DFT results

Mg4Te3O (space group P-43m) / DFT-r2SCAN (remark: without LO-TO splitting) / top optical phonon 387 cm-1